DFT results

We ran r2SCAN+U on the (100) surface plane of cubic Cu$_2$NiTi$_3$O$_8$ [P4$_3$32, No. 212] (on: cation) and found that its adsorption energy of CO on a metal or metalloid ion is -0.91 eV.